We ran optB86b-vdW on Zr4Si2CN (space group P-3m1, no. 164) and found that its density of states N(E) averaged over approximately EF ± 0.2 eV is 0.376 states/eV per atom.
When positive charge carriers (holes) in In2SeS2 (space group P-3m1, no. 164) is calculated with r2SCAN + SOC (remark: The undoped crystal's own electrons and holes change the coefficient by 10 μV/K or more up to 10¹⁸ per cm³ at 600 K and up to 10²⁰ at 900 K, and the second set's often at heavier doping and lower temperature too. Those values, of which some even have their sign reversed, hang on the gap, and on giving electrons and holes the same relaxation time. r2SCAN usually makes a gap too narrow. HSE06 gives these bands a gap of 1.02 eV), the (PF/τ)_max (300 K) is 33 ×10¹⁰ W/(m K² s), the (PF/τ)_max (600 K) is 74 ×10¹⁰ W/(m K² s) and the (PF/τ)_max (900 K) is 110 ×10¹⁰ W/(m K² s).
We ran r²SCAN on Sr2AgSn3 intermetallic (space group Pmm2, no. 25) and found that its bare intraband plasma frequency ħω_p is 2.89 eV, its minimum unscreened plasma energy over polarizations is 2.16 eV, its energy of the lowest plasmon mode is 11.08 eV, its solar absorptance of an opaque sample is 53 %, its VLT (10 nm film) is 24 % and its width of the hyperbolic frequency range is 0.00 eV.
When rutile ZnF2 (space group P42/mnm) is calculated with r²SCAN, the u_rms,∥c(Zn, 298 K) is 0.077 Å, the r.m.s. amplitude of thermal vibration of Zn transverse to the c-axis at T = 298 K is 0.090 Å, the u_rms,∥c(F, 298 K) is 0.093 Å and the r.m.s. amplitude of thermal vibration of F transverse to the c-axis at T = 298 K is 0.113 Å.
We ran r²SCAN on BaSrZnO3 (barium strontium zinc oxide) (space group Cmcm, no. 63) and found that its calculated direct band gap is 2.81 eV.
When ordered Sr0.5Ca0.5Au5 (space group Pmmm, no. 47) is calculated with r²SCAN, the bulk modulus B0 is 107 GPa.
When the point defect Te_Sb in BaSbO(BO3) (space group Pnma, no. 62) (optimal growth conditions for forming the defect) is calculated with r2SCAN with HSE06 band edges, the formation energy in the +1 charge state with the Fermi level at the valence band maximum is -1.11 eV, the formation energy in the 0 charge state with the Fermi level at the valence band maximum is 2.05 eV, the formation energy in the -1 charge state with the Fermi level at the valence band maximum is 4.41 eV, the formation energy in the -2 charge state with the Fermi level at the valence band maximum is 7.56 eV and the formation energy in the -3 charge state with the Fermi level at the valence band maximum is 10.29 eV.
We ran r2SCAN+rVV10 on C16H21NO2 (space group P21, no. 4) and found that its n-type DOS effective mass is 5.6 m0, its effective density of states in the conduction band at 300 K is 3.3e+20 cm⁻³, its energy separation to the next conduction band is 0.12 eV, its hole eff. mass is 16 m0, its mdh* is 15 m0 and its effective density of states in the valence band at 300 K is 1.4e+21 cm⁻³.
When MgTa2Pd9 intermetallic (space group I4/mmm, no. 139) is calculated with r²SCAN, the shear modulus G is 74.3 GPa, the E is 197 GPa, the Poisson ratio (ν) is 0.32, the crystal density is 12.2 g/cm3, the bulk modulus is 185 GPa and the A^U is 0.64.
We ran r²SCAN on Ca3Al3P (calcium aluminum phosphide) (space group P21/m, no. 11) and found that its volume is 25 Å³ per atom.
We ran DSH on Au3VSe4 (gold vanadium selenide) (space group P-43m, no. 215) and found that its calculated smallest direct gap is 1.862 eV.
We ran r²SCAN on NiB4 (nickel boride) (space group Cm, no. 8) and found that its plasma frequency is 2.36 eV, its vF,rms is 2.80 ×10⁵ m/s, its ρ0 × λ is 28.3 ×10⁻¹⁶ Ω m², its minimum plasma frequency is 2.09 eV, its Drude plasma energy (maximum over directions) is 2.54 eV and its ρ × λ (best axis) is 24.6 ×10⁻¹⁶ Ω m².
When InSe2 (indium selenide) (space group Cmcm, no. 63) is calculated with r²SCAN, the real dielectric function ε1(633 nm) is 8.9 and the Im(ε) at 633 nm is 5.1.
When WCoNi6 intermetallic (space group Fmmm, no. 69) is calculated with r²SCAN, the N(EF) including spin-orbit coupling is 0.76 per eV per atom and the cohesive energy including spin-orbit coupling is 4.92 eV per atom.
When Ti5NbSn2 intermetallic (space group I4/mmm, no. 139) is calculated with r²SCAN, the 5p orbital population per Sn atom (occupied states) is 3.1 and the occupied Sn 5p band centre relative to EF is -3.04 eV.
We ran HSE06 + SOC on Sr2ZnSbN (space group P21/m) and found that its undoped electrical conductivity over relaxation time along the best-conducting direction at 600 K is 0.0014 ×10¹⁸ per Ω m s, its undoped electrical conductivity over relaxation time along the best-conducting direction at 900 K is 0.066 ×10¹⁸ per Ω m s, its undoped conductivity-to-relaxation-time ratio in the second most conductive principal direction at 600 K is 0.00026 ×10¹⁸ per Ω m s, its undoped conductivity-to-relaxation-time ratio in the second most conductive principal direction at 900 K is 0.011 ×10¹⁸ per Ω m s, its undoped electrical conductivity over relaxation time along the third principal axis at 600 K is 0.00017 ×10¹⁸ per Ω m s and its undoped electrical conductivity over relaxation time along the third principal axis at 900 K is 0.0070 ×10¹⁸ per Ω m s.